Computed values

| Compound | Space group | Case | Functional | Density of electronic states g(E) within roughly 0.2 eV on either side of the Fermi level [states/eV per atom] |
|---|---|---|---|---|
| HfNb5 | C2/m, No. 12 | -0.5% uniaxial strain along [100] | DFT (r2SCAN) | 1.421 |